DFT results

We ran PBEsol on Lu2SSe2 (space group C2) (remark: doubtful: it relaxed to a cell whose proportions differ from the given one's by over 8%) and found that its cell volume V is 507.3 Å³, its number of atoms in the cell is 20 and its volume per atom is 25.36 Å³.

We ran vdW-DF2 on CeNiC₂ (cerium nickel carbide) (space group #38) and found that its conventional cell volume is 115.9 Å³, its number of atoms in the cell is 8 and its volume per atom is 14.49 Å³.

We ran PBE on RbOH (space group #63) and found that its volume of the unit cell (Z = 4) is 221.7 Å³.

We ran PET-OMat-S (machine-learned potential) on B20 RhSi and found that its unit-cell volume (8 atoms) is 105.0 Å³.

When YPd₂Si₂ (yttrium palladium silicide) (space group #139) is calculated with r²SCAN, the volume of the conventional unit cell is 169.7 Å³, the number of formula units Z is 2 and the volume per atom is 16.97 Å³.

We ran PBEsol on Na3AuSe2 (space group R-3c) and found that its cell volume V (hexagonal axes) is 922.5 Å³ and its number of formula units Z is 6.

When rock-salt AgBr (space group Fm-3m) is calculated with rVV10, the cell volume (Z = 4) is 199.4 Å³.

When intermetallic Sc₂Mg₂Ag₃ (space group #166) is calculated with r²SCAN, the unit cell volume (hexagonal axes) is 430.9 Å³ and the number of formula units Z is 3.